r²SCAN+rVV10 shifted to the HSE06 gap gives RbAgYCl5 in C2/c a direct absorption onset at α = 1 μm⁻¹ of 5.13 eV, a calculated excess of the optical onset over the energy gap of 0.25 eV, a direct absorption onset at α = 10 μm⁻¹ of 5.50 eV, a direct-transition absorption coefficient α(589 nm) of 0.00 per μm and a theoretical maximum power conversion efficiency of a 0.5 μm thick solar cell from direct absorption of 0.0 %. DFT-r2SCAN gives the Hf-Fe-Pt compound Hf2Fe3Pt in P63/mmc a quadrupole asymmetry parameter for hafnium of 0.00, an iron electric field gradient (Vzz) of -3.25 ×10²¹ V/m² and a quadrupole asymmetry parameter for iron of 0.56. r²SCAN+rVV10 with HSE06 band edges gives an orthorhombic BiInO3(110)/cubic MgS(100) heterostructure a valence band offset of BiInO3 with respect to MgS of -1.01 eV. DFT-r2SCAN gives SrYSi4N7 in P63mc a powder SHG coefficient of 2.98 pm/V, a largest second-harmonic generation d coefficient for all-parallel polarisations of 6.11 pm/V and a Miller δ of 0.058 pm/V. r²SCAN+rVV10 gives the AgCrP2S6(010) surface in P2/c (top layer Ag, then 2 S, from the bulk band edges) a surface electron affinity (EA) of 4.32 eV. DFT-r2SCAN predicts that Li2PbSiSeS3 in Cm has a density of states effective mass for electrons of 2.3 m_e, a Nc at 300 K of 8.9e+19 cm^-3, an energy offset of the second conduction band from the first of 0.44 eV, a mh* of 0.58 m_e, a hole density-of-states effective mass of 2.0 m_e and an effective valence band density of states (300 K) of 7.1e+19 cm^-3. DFT-r2SCAN gives the La-Mg-Ga compound La2MgGa3 in Fmmm a magnesium electric field gradient (Vzz) of 2.89 ×10²¹ V/m², a quadrupole asymmetry parameter for magnesium of 0.06, an unsigned quadrupole coupling constant (QCC) of Mg of 13.9 MHz and a max. NQR freq. (Mg) of 4.17 MHz. DFT-r2SCAN predicts that SrPd2InGe in P4/nmm has a DOS at the Fermi level of 0.53 per eV per atom. DFT-r2SCAN predicts that Na2LaYSe4 in P2/m has a frequency of the lowest Γ-point optical mode (negative values denote imaginary frequencies) of 62.77 cm-1, an average electronic part of the relative permittivity of 5.343 and a direction-averaged n(0) of 2.311. DFT-r2SCAN predicts that the Y-Ru-Ir compound Y4RuIr3 in I4/mmm has a plasma energy of 4.86 eV, an rms band velocity at the Fermi level of 7.34 ×10⁵ m/s, a ρ0λ product of 16.4 ×10⁻¹⁶ Ω m², a smallest intraband plasma frequency of 4.82 eV, a plasma frequency along the direction where it is highest of 4.93 eV and a resistivity–mean free path product along the best axis of 15.9 ×10⁻¹⁶ Ω m². r²SCAN+rVV10 predicts that La3SbS2 in Immm has a bulk elastic modulus of 73 GPa. DFT-r2SCAN gives cobalt antimonide (CoSb3) in Im-3 an E_above_hull of 0.0 meV per atom, a cohesive energy Ec of 3.23 eV atom⁻¹, a ρ_calc of 7.59 g/cm³ and an energy of formation including the spin-orbit interaction of -0.138 eV atom⁻¹. Experimentally, it has a density of 7.64 g/cm³ (skutterudite, 298 K, X-ray density) and a formation enthalpy of -0.174 eV/atom (skutterudite).